monoclinic Na1 O6 Sb1 Ti2 (#12) was studied in r²SCAN, where its cell volume (20 atoms) equals 292.9 Å³.
Within r2SCAN+rVV10, orthorhombic Bi1 Ge1 La1 (#63) is found to have a cell volume of 339.8 Å³ and a number of atoms in the cell of 12.
monoclinic Mo1 W1 (#11) was studied in AM05, where its cell volume equals 61.85 Å³ and its number of formula units Z equals 2.
cubic Mg1 S4 Zn3 (#215) was studied in PBEsol, where its cell volume equals 160.1 Å³ and its number of formula units Z equals 1.
Within PBEsol, cubic Hf1 Na1 Nb1 O6 Sr1 (#216) is found to have a cell volume (Z = 4) of 523.5 Å³.
Within HSE06, tetragonal C1 Cr2 Ge1 La1 Si1 (#99) is found to have a cell volume of 92.96 Å³, a number of atoms in the cell of 6 and a volume per atom of 15.49 Å³.
Gd2S3-type Y₂O₃ (#62) was studied in r²SCAN, where its cell volume (20 atoms) equals 256.2 Å³.
Within PBEsol, tetragonal Cu2 O4 Sn1 (#121) is found to have a cell volume of 171.7 Å³ and a number of atoms in the cell of 14.
Within HSE06, monoclinic Co1 La4 Li1 O8 (#12) is found to have a cell volume (Z = 2) of 358.4 Å³.
trigonal Mg1 N2 Sn1 (#156) was studied in PBEsol, where its cell volume (Z = 1) equals 56.00 Å³ and its volume per atom equals 14.00 Å³.
Within PBEsol, hexagonal Li2 S1 Se1 (#186) is found to have a cell volume (8 atoms) of 138.1 Å³ and a volume per atom of 17.26 Å³.
Within SevenNet-l3i5+D3(BJ) (machine-learned potential), trigonal Br6 Li1 Rb1 Sn1 (#149) is found to have a cell volume of 302.5 Å³, a number of atoms in the cell of 9 and a volume per atom of 33.61 Å³.